Compound	Symmetry	Case	Functional	Longest Nb–X distance (X = first-shell neighbor) [Å]	out-of-plane strain normal to (001) [%]
Nb3FeCu	Fmmm	-2.25% biaxial strain in the (001) plane	DFT-r2SCAN	3.273	2.963